First-principles data

[r²SCAN] Heusler Pd2TiAl (space group Fm-3m): shear modulus = 32.2 GPa, Young's modulus = 90.9 GPa, Poisson ratio = 0.41, density = 7.98 g/cm³, hydrostatic bulk modulus = 172 GPa, universal anisotropy index = 3.4
[r²SCAN] Mn5OsN2 (space group Cmmm): shear modulus = 94 GPa, Young's modulus = 232 GPa
[r2SCAN+rVV10] C13H23BN2 (space group P21): shear modulus = 6.9 GPa, Young's modulus = 17.5 GPa, Poisson ratio = 0.28, density = 1.25 g/cm³, hydrostatic bulk modulus = 12.8 GPa, universal anisotropy index = 0.69
[r²SCAN] Sr2NiPd4Sn3 (space group P-4m2): shear modulus = 17.3 GPa, Young's modulus = 48.6 GPa, Poisson ratio = 0.40, density = 7.66 g/cm³, hydrostatic bulk modulus = 79.7 GPa, universal anisotropy index = 0.52
[r2SCAN+rVV10] La3NTe (space group Pnma): shear modulus = 34 GPa, Young's modulus = 86 GPa
[r²SCAN] Ba2Au4InGe3 (space group P-4m2): shear modulus = 27.8 GPa, Young's modulus = 73.8 GPa, Poisson ratio = 0.33, density = 9.84 g/cm³, hydrostatic bulk modulus = 71.4 GPa, universal anisotropy index = 0.41
[r²SCAN] SrLaAu2 (space group Amm2): shear modulus = 19.0 GPa, Young's modulus = 51.1 GPa, Poisson ratio = 0.35, density = 9.09 g/cm³, hydrostatic bulk modulus = 55.1 GPa, universal anisotropy index = 0.24
[r²SCAN] μ-W6Fe7: shear modulus = 111 GPa, Young's modulus = 286 GPa, Poisson ratio = 0.28, density = 14.4 g/cm³, hydrostatic bulk modulus = 219 GPa, universal anisotropy index = 0.18
[r2SCAN+rVV10] Li2In2Te3Se (space group C2): shear modulus = 12.5 GPa, Young's modulus = 32.8 GPa, Poisson ratio = 0.32, density = 4.75 g/cm³, hydrostatic bulk modulus = 29.4 GPa, universal anisotropy index = 1.0
[r²SCAN] La2Mg6Si3 (space group P-62m): shear modulus = 43.9 GPa, Young's modulus = 105 GPa, Poisson ratio = 0.20, density = 3.32 g/cm³, hydrostatic bulk modulus = 57.3 GPa, universal anisotropy index = 0.02
[r2SCAN+U] ZnMnO2 (space group I-42d): shear modulus = 31.9 GPa, Young's modulus = 88.7 GPa, Poisson ratio = 0.39, density = 5.05 g/cm³, hydrostatic bulk modulus = 133 GPa, universal anisotropy index = 1.8
[r²SCAN] Hf3InC2 (space group P63/mmc): shear modulus = 119 GPa, Young's modulus = 286 GPa, Poisson ratio = 0.20, density = 11.7 g/cm³, hydrostatic bulk modulus = 159 GPa, universal anisotropy index = 0.09
[r²SCAN] Li2CuIn (space group F-43m): shear modulus = 28 GPa, Young's modulus = 71 GPa
[r²SCAN] Sc5Zn2Sn (space group I4/mcm): shear modulus = 47.1 GPa, Young's modulus = 117 GPa, Poisson ratio = 0.24, density = 4.62 g/cm³, hydrostatic bulk modulus = 74.7 GPa, universal anisotropy index = 0.30
[r²SCAN] L11 PdPt (space group R-3m): shear modulus = 58 GPa, Young's modulus = 160 GPa
[r2SCAN+U] TiNb3O6 (space group R-3): shear modulus = 79.1 GPa, Young's modulus = 204 GPa, Poisson ratio = 0.29, density = 5.36 g/cm³, hydrostatic bulk modulus = 164 GPa, universal anisotropy index = 0.72
[r²SCAN] Eu2AsI (space group R-3m): shear modulus = 22 GPa, Young's modulus = 52 GPa
[r2SCAN+rVV10] Ca2SCl2 (space group R-3m): shear modulus = 15 GPa, Young's modulus = 37 GPa
[r²SCAN] half-Heusler HoNiBi: shear modulus = 57 GPa, Young's modulus = 142 GPa
[r²SCAN] Y6Pt2C (space group P21/c): shear modulus = 24.2 GPa, Young's modulus = 64.8 GPa, Poisson ratio = 0.34, density = 6.97 g/cm³, hydrostatic bulk modulus = 64.6 GPa, universal anisotropy index = 0.90
[r²SCAN] Sr3Ru2O7 (space group I4/mmm): shear modulus = 81 GPa, Young's modulus = 207 GPa
[r²SCAN] La2Rh2Cu (space group Immm): shear modulus = 16.3 GPa, Young's modulus = 46.2 GPa, Poisson ratio = 0.42, density = 8.56 g/cm³, hydrostatic bulk modulus = 93.8 GPa, universal anisotropy index = 3.7
[r2SCAN+rVV10] Ag(S8)2(AsF6) (space group C2/c): shear modulus = 7 GPa, Young's modulus = 17 GPa
[r2SCAN+rVV10] InGaSeS (space group P-3m1): shear modulus = 18 GPa, Young's modulus = 46 GPa
[r2SCAN+rVV10] TlAsO3 (space group R-3): shear modulus = 32.0 GPa, Young's modulus = 76.8 GPa, Poisson ratio = 0.20, density = 6.99 g/cm³, hydrostatic bulk modulus = 19.4 GPa, universal anisotropy index = 6.1
[r²SCAN] Nb3O5 (space group Cc): shear modulus = 75.4 GPa, Young's modulus = 196 GPa, Poisson ratio = 0.30, density = 6.28 g/cm³, hydrostatic bulk modulus = 165 GPa, universal anisotropy index = 0.66
[r²SCAN] BaCuAl3 (space group I4mm): shear modulus = 38.8 GPa, Young's modulus = 95.1 GPa, Poisson ratio = 0.23, density = 4.26 g/cm³, hydrostatic bulk modulus = 57.9 GPa, universal anisotropy index = 0.97
[r²SCAN] Lu3AlO6 (space group R-3): shear modulus = 80.4 GPa, Young's modulus = 209 GPa, Poisson ratio = 0.30, density = 8.71 g/cm³, hydrostatic bulk modulus = 176 GPa, universal anisotropy index = 0.36
[r²SCAN] ScNbB4 (space group Immm): shear modulus = 248 GPa, Young's modulus = 559 GPa, Poisson ratio = 0.13, density = 5.30 g/cm³, hydrostatic bulk modulus = 247 GPa, universal anisotropy index = 0.16
[r2SCAN+U] CrSnSbO6 (space group P42nm): shear modulus = 110 GPa, Young's modulus = 283 GPa, Poisson ratio = 0.28, density = 6.38 g/cm³, hydrostatic bulk modulus = 214 GPa, universal anisotropy index = 1.5
[r²SCAN] AgInW2O8 (space group C2/c): shear modulus = 42.3 GPa, Young's modulus = 115 GPa, Poisson ratio = 0.35, density = 7.96 g/cm³, hydrostatic bulk modulus = 128 GPa, universal anisotropy index = 1.3
[r2SCAN+rVV10] Tl2HfSe3 (space group P21/m): shear modulus = 18.1 GPa, Young's modulus = 46.4 GPa, Poisson ratio = 0.28, density = 8.22 g/cm³, hydrostatic bulk modulus = 34.6 GPa, universal anisotropy index = 1.8